First-principles data

Calculations on I4/mcm Mo5Si3(110) on Ibam Ba2ZnBi2(010) with r2SCAN+rVV10 yield a d_min (film–substrate) of 2.90 Å and an interfacial dipole shift of 1.86 eV.